First-principles data

compound, space group, method, DOS(EF) [per eV per atom]
Al7Mg2, P-31m, r2SCAN, 0.38
IrRhTi2, Cmcm, r2SCAN, 0.42